First-principles data

- trigonal La₂O₃(011̄1)/HfO₂(010) (Pbca) heterojunction: r²SCAN+rVV10 with HSE06 band edges hole barrier from La₂O₃ into HfO₂ 1.05 eV, electron barrier from HfO₂ into La₂O₃ 0.31 eV